Calculated properties

* Mg14ZnCrO16 [Pmmm]: r²SCAN+U spin splitting between the valence band edges 3.44 eV, CBM offset between the two spin channels 0.29 eV